Calculated properties

At the PBEsol level, PbSnAu2Na2O4 (C2) shows a lowest optical phonon at the zone centre (negative if imaginary) of 38.47 cm⁻¹. According to PBEsol, Rb2GeF2Cl4 (I4/mmm) (lattice fixed to that of Cs2GeF2Cl4) has a lowest optical phonon at the zone centre (negative if imaginary) of -33.32 cm⁻¹, a mean electronic relative permittivity of 2.423, a long-wavelength refractive index (mean over directions) of 1.557 and a birefringence (extraordinary less ordinary index) of -0.090. According to PET-OMat-S (machine-learned potential), PdCoNb (Imm2) (remark: doubtful) has a lowest optical phonon at the zone centre (negative if imaginary) of 141.2 cm⁻¹. According to r2SCAN, Ga4InP2Sb3 (R3m) (4 GPa) has a lowest optical phonon at the zone centre (negative if imaginary) of 33.46 cm⁻¹. According to r2SCAN, Sn2Pd2Ba (C2/m) has a lowest optical phonon at the zone centre (negative if imaginary) of 49.64 cm⁻¹. According to GFN1-xTB (tight binding), WSe3 (Im-3) (-2% biaxial strain in the (001) plane) has a lowest optical phonon at the zone centre (negative if imaginary) of 73.45 cm⁻¹. According to AM05, GaLaF6 (R-3) (remark: doubtful: the cell's symmetry or starting geometry may have kept it from a lower structure) has a lowest optical phonon at the zone centre (negative if imaginary) of -30.90 cm⁻¹. At the r2SCAN level, VHf3P4 (P3m1) (lattice fixed to that of Hf3TiP4) shows a lowest optical phonon at the zone centre (negative if imaginary) of 76.02 cm⁻¹. According to r2SCAN, SnPb4S4Se (R-3m) has a lowest optical phonon at the zone centre (negative if imaginary) of -43.15 cm⁻¹. At the PBEsol level, BiTlS2 (R-3m) shows a lowest optical phonon at the zone centre (negative if imaginary) of 43.77 cm⁻¹. According to HSE06, YSc2GaN4 (Pmm2) (on the lattice of YIn2GaN4) has a lowest optical phonon at the zone centre (negative if imaginary) of 121.8 cm⁻¹. At the MACE-MPA-0 (machine-learned potential) level, AuNi2La3 (P4/mmm) shows a lowest optical phonon at the zone centre (negative if imaginary) of 17.45 cm⁻¹. At the SevenNet-l3i5 (machine-learned potential) level, InPd5Sc4 (P4/mmm) shows a lowest optical phonon at the zone centre (negative if imaginary) of 32.11 cm⁻¹. According to MACE-MPA-0 (machine-learned potential), MoTaGe2Si2 (C2/m) has a lowest optical phonon at the zone centre (negative if imaginary) of 129.3 cm⁻¹. At the LDA level, AuNaF4 (P4/mmm) shows a lowest optical phonon at the zone centre (negative if imaginary) of -111.3 cm⁻¹. At the SevenNet-l3i5 (machine-learned potential) level, Ag2Au3 (C2/m) shows a lowest optical phonon at the zone centre (negative if imaginary) of 55.20 cm⁻¹. At the r2SCAN level, L12 PtNi3 (Pm-3m) (+1.5% biaxial strain in the (001) plane) shows a lowest optical phonon at the zone centre (negative if imaginary) of 141.6 cm⁻¹. At the r2SCAN level, Hf2GeTiO8 (Cmm2) (on the lattice of Hf2ZrTiO8) (remark: doubtful: two programs disagree under PBEsol) shows a lowest optical phonon at the zone centre (negative if imaginary) of -90.15 cm⁻¹. According to PBEsol, Be4RbAs3 (P4/mmm) has a lowest optical phonon at the zone centre (negative if imaginary) of 64.98 cm⁻¹. At the r2SCAN level, ZnCo2Cr (Fm-3m) shows a lowest optical phonon at the zone centre (negative if imaginary) of 186.9 cm⁻¹. According to LDA, Zr3MgAs (Pm-3m) has a lowest optical phonon at the zone centre (negative if imaginary) of -72.57 cm⁻¹. According to PBEsol, MnP-type PdSi (Pnma) has a lowest optical phonon at the zone centre (negative if imaginary) of 94.40 cm⁻¹. At the HSE06 level, zinc-blende SiGe (F-43m) (+3.6% uniaxial strain along [001]) shows a lowest optical phonon at the zone centre (negative if imaginary) of 413.1 cm⁻¹. According to MACE-MPA-0 (machine-learned potential), Hg4S2SeTe (I-42m) has a lowest optical phonon at the zone centre (negative if imaginary) of 17.39 cm⁻¹.